Calculated properties

crystal	symmetry	theory	result
V$_2$TiO$_6$	I4/mmm	r2SCAN+U	unit-cell volume 161.1 Å³; number of formula units Z 2
SrAs$_2$Te	Cmcm	r2SCAN+rVV10	unit-cell volume 4821 Å³; number of atoms in the cell 160; volume per atom 30.13 Å³
InS	I4/mmm	PET-OMat-S (machine-learned potential)	unit-cell volume 182.9 Å³; number of atoms in the cell 8; volume per atom 22.86 Å³
VTaC$_2$	P4/mmm	PET-OMAD-S (machine-learned potential)	unit-cell volume (4 atoms) 39.96 Å³
AlBNAs	P3m1	LDA	unit-cell volume (4 atoms) 53.49 Å³; volume per atom 13.37 Å³
ZrHfCo$_4$Si$_4$	C2/m	PBEsol	unit-cell volume 262.8 Å³; number of formula units Z 2; volume per atom 13.14 Å³
Ti$_7$Au$_2$N$_6$	P$\bar{3}$m1	PBEsol	unit-cell volume 162.2 Å³; number of formula units Z 1
Sr$_2$Li$_2$CTe	Pmn2$_1$	PBEsol	unit-cell volume 261.0 Å³; number of atoms in the cell 12
Sc$_4$O$_4$I$_3$Br	Cm	MACE-MPA-0+D3(BJ) (machine-learned potential)	unit-cell volume (24 atoms) 506.6 Å³
RhCsSe$_2$	R$\bar{3}$m	r2SCAN	unit-cell volume (hexagonal axes) 307.2 Å³; number of atoms in the cell 12
YCl$_3$ (yttrium trichloride)	Pm$\bar{3}$m	PBEsol	unit-cell volume (Z = 1) 142.2 Å³
TiSmGe	P4/nmm	r2SCAN	unit-cell volume 132.0 Å³; number of atoms in the cell 6
CuSr$_6$N	C2/m	PET-MAD-S 1.6 (machine-learned potential)	unit-cell volume 625.0 Å³; number of atoms in the cell 16
Mg$_5$BaGe$_3$	Pnma	r2SCAN	unit-cell volume 819.7 Å³; number of formula units Z 4
ZnHf$_2$N	Cmcm	r2SCAN	unit-cell volume 239.4 Å³; number of atoms in the cell 16
Ni$_4$Nb$_3$Ge$_2$Sb$_2$	Pmm2	r2SCAN	unit-cell volume (11 atoms) 193.2 Å³